Calculated properties

compound & space group & theory & Curie-Weiss temperature θ_CW [K] \\
\hline
SrCaCu(PO4)2 & P-1 & r2SCAN+U & -1.9 \\